Calculated properties

With r2SCAN+rVV10, we obtain for Th5As4Te in C2/m a volumetric mass density of 9.51 g/cm^3, an energy relative to competing phases of 10 meV atom⁻¹, an atomization energy per atom of 6.18 eV per atom and an electronic DOS g(E<sub>F</sub>) of 0.64 per eV per atom. Calculations on RbScSeS in Pc, No. 7 (m/n superlattice, m = 2, n = 2) with hybrid DFT (HSE06) yield a volumetric mass density of 3.853 g/cm^3, a mean distance to the closest neighbouring atom of 2.807 Å, an a of 8.125 Å, a lattice parameter b of 7.858 Å, a c of 6.787 Å and a ∠(a, c) of the conventional cell of 106.1 deg. Calculations on Sc<sub>2</sub>MnFeCoAl in P2/m, No. 10 (m/n superlattice, m = 2, n = 2) with DFT (PBEsol) yield a volumetric mass density of 5.591 g/cm^3, a mean distance to the closest neighbouring atom of 2.565 Å, an a of 4.943 Å, a lattice parameter b of 4.820 Å, a c of 14.29 Å and a ∠(a, c) of the conventional cell of 90.41 deg. With r2SCAN+rVV10, we obtain for Y<sub>4</sub>TiSb<sub>5</sub> in Pmmn, No. 59 a volumetric mass density of 6.01 g/cm^3, an energy relative to competing phases of 24 meV atom⁻¹, an atomization energy per atom of 4.84 eV per atom and an electronic DOS g(E<sub>F</sub>) of 0.21 per eV per atom. With r2SCAN+rVV10, we obtain for amorphous Si47Y21Al20Ge12 oxide (remark: a learned potential made the glass) a gravimetric density of 3.356 g/cm^3, a Young's modulus (Y) of 79.482 GPa, an average cation coordination number of 4.633, an average bond length of 1.876 Å and a formation energy of -3.022 eV per atom. Calculations on amorphous 24.2Ga<sub>2</sub>O<sub>3</sub>·48.4SnO<sub>2</sub>·27.3ZnO with r2SCAN+rVV10 (remark: a learned potential made the glass) yield a specific mass of 6.03 g/cm^3. With r2SCAN+U+rVV10, we obtain for K2WCl6 in C2/m a volumetric mass density of 3.36 g/cm^3. Calculations on amorphous 72Al<sub>2</sub>O<sub>3</sub>·28B<sub>2</sub>O<sub>3</sub> with r2SCAN+rVV10 (remark: a learned potential made the glass) yield a gravimetric density of 2.866 g/cm^3, a Young's modulus (Y) of 133.627 GPa, an average cation coordination number of 4.242, an average bond length of 1.724 Å and a formation energy of -3.021 eV per atom.